When Y₃NiRu in #59 is calculated with r2SCAN, the Y-4d N(EF) per eV per Y atom is 0.77, the Ni-3d N(EF) per eV per Ni atom is 0.43 and the Ru-4d N(EF) per eV per Ru atom is 0.55.
We ran r2SCAN on AgScSe₂ in #19 and found that its elastic modulus c11 is 87.6 GPa, its elastic modulus c12 is 43.0 GPa, its elastic modulus c13 is 49.4 GPa, its elastic modulus c22 is 92.2 GPa, its elastic modulus c23 is 57.6 GPa and its elastic modulus c33 is 105 GPa.
We ran r2SCAN on HfMo₄ in #12 and found that its Hf 5d orbital occupancy per atom is 3.1, its EF-referenced center of mass of the occupied Hf 5d partial DOS is -2.11 eV, its Mo 4d orbital occupancy per atom is 5.2 and its EF-referenced center of mass of the occupied Mo 4d partial DOS is -2.45 eV.
When NiPt₅Ga₂ in #55 is calculated with r2SCAN, the Ni 3d orbital occupancy per atom is 8.7, the EF-referenced center of mass of the occupied Ni 3d partial DOS is -1.95 eV, the Pt 5d orbital occupancy per atom is 9.0, the EF-referenced center of mass of the occupied Pt 5d partial DOS is -3.45 eV, the Ga 4s orbital occupancy per atom is 1.2 and the EF-referenced center of mass of the occupied Ga 4s partial DOS is -7.03 eV.
We ran r2SCAN on Cu₃GaS₄ in #121 and found that its color coordinate L* is 30, its a* is 16, its CIELAB yellow-blue coordinate b* is -9 and its C* (CIELAB color) is 19.
When Ni₂RhPt₉ in #123 is calculated with r2SCAN, the DOS(EF) (with SOC) is 1.24 per eV per atom and the binding energy per atom relative to free atoms (SOC included) is 5.12 eV per atom.
We ran r2SCAN+rVV10 on LiHSO₄ in #14 and found that its H quadrupolar coupling magnitude is 0.182 MHz, its highest ν_NQR(H) is 0.143 MHz, its sulfur electric field gradient (Vzz) is 3.66 ×10²¹ V/m², its asymmetry parameter η of the S EFG tensor is 0.36, its S quadrupolar coupling magnitude is 6.13 MHz and its highest ν_NQR(S) is 3.13 MHz.
When conduction electrons in BaCa₆V₄O₁₇ in #166 is calculated with r2SCAN with spin–orbit coupling (remark: The electrons are so heavy that they may hop rather than move in bands, which the calculation assumes), the S at carrier concentration 1e+18 cm⁻³ and T = 300 K is -822 uV/K, the S at carrier concentration 1e+19 cm⁻³ and T = 300 K is -624 uV/K, the S at carrier concentration 1e+20 cm⁻³ and T = 300 K is -425 uV/K and the S at carrier concentration 1e+21 cm⁻³ and T = 300 K is -224 uV/K.
When CaAuF₆ in #2 is calculated with HSE06, the theoretical min. direct gap is 2.52 eV and the theoretical E_gap with SO coupling is 2.43 eV.
When Na₇US₆ in #146 is calculated with r2SCAN, the absolute local spin moment on U including SOC is 1.10 Bohr magnetons.
When ZrV₄Ru₅ in #123 is calculated with MACE-MPA-0 (machine-learned potential), the Voigt–Reuss–Hill shear modulus is 69.17 GPa, the Hill Young's modulus EH is 186.8 GPa, the second-order elastic constant C11 is 287.2 GPa, the second-order elastic constant C12 is 154.5 GPa, the second-order elastic constant C13 is 167.8 GPa and the second-order elastic constant C33 is 315.7 GPa.
We ran PET-MAD-S 1.6 (machine-learned potential) on CdIn2SiN4 in I-42m (at 10 GPa) and found that its atomic volume is 12.9 Å^3/atom.
When Cuᵢ diffusion in bulk 2H-WSe₂ in #194 (q = +1) is calculated with r2SCAN, the 2D migration barrier in the (0 0 1) plane is 0.52 eV.
We ran r2SCAN on VNi3 on Ge(111) and found that its γ_int is 0.57 J/m².
When PbBi₇O₈Cl₈ in #25 is calculated with HSE06+D3, the net magnetization is 0.00 μB/atom.
We ran r2SCAN on AgI in #216 and found that its E(NaCl-type) − E(this structure) is 37 meV/atom.